Calculated properties

DFT-r2SCAN gives ZrTi2Al5 (C2/m) a density of states N(E) averaged over approximately EF ± 0.4 eV of 0.483 states/eV per atom.

DFT-r2SCAN gives Ba5Zn6 (P-6m2) a density of states N(E) averaged over approximately EF ± 0.4 eV of 0.809 states/eV per atom, a VRH shear modulus G of 10.40 GPa, a Young's modulus (Voigt–Reuss–Hill average) of 27.15 GPa, a C11 of 35.69 GPa, a C12 of 18.44 GPa and a C13 of 15.85 GPa.

DFT-PBEsol predicts that a neutral In vacancy in InPt5Ge (P4/mmm) (supercell of 28 atoms) has a density of states N(E) averaged over approximately EF ± 0.4 eV of 0.685 states/eV per atom.

DFT-HSE06 predicts that Mn2Ir3Ge (P63/mmc) (remark: not the ground state) has a density of states N(E) averaged over approximately EF ± 0.4 eV of 0.458 states/eV per atom, a spin polarization ratio near the Fermi energy of 4.79 % and a highest spin magnetic moment among all atomic sites of 4.464 μ_B.

DFT-r2SCAN gives Sn4Mo3ReW4 (Amm2) a density of states N(E) averaged over approximately EF ± 0.4 eV of 0.398 states/eV per atom.

HSE03 gives a neutral Sr vacancy in PdSrGe3 (I4mm) (supercell of 25 atoms) a density of states N(E) averaged over approximately EF ± 0.4 eV of 0.342 states/eV per atom.

DFT-r2SCAN gives Zn substituting for Ga (8-fold site) in Sr2Pt4PdGa3 (P-4m2) (1 in 12) a density of states N(E) averaged over approximately EF ± 0.4 eV of 0.388 states/eV per atom.

DFT (LDA) predicts that a neutral vanadium-on-Rh antisite defect in PtRhV2 (Cmmm) (supercell of 32 atoms) has a density of states N(E) averaged over approximately EF ± 0.4 eV of 0.996 states/eV per atom.

DFT-PBEsol predicts that a neutral O interstitial defect in Co6Ti7 (R-3m) (supercell of 52 atoms) has a density of states N(E) averaged over approximately EF ± 0.4 eV of 1.091 states/eV per atom.

r2SCAN+SOC predicts that a neutral Ti-on-Ta antisite in Sr2TiTaO6 (Fm-3m) (40-atom cell) has a density of states N(E) averaged over approximately EF ± 0.4 eV of 0.197 states/eV per atom.

r2SCAN+SOC gives PtRh3Ir3 (R-3) a density of states N(E) averaged over approximately EF ± 0.4 eV of 1.124 states/eV per atom.

DFT-HSE06 gives Li replacing Mg in PtMg2Ca (Pnma) (1/16 substitution) a density of states N(E) averaged over approximately EF ± 0.4 eV of 0.415 states/eV per atom.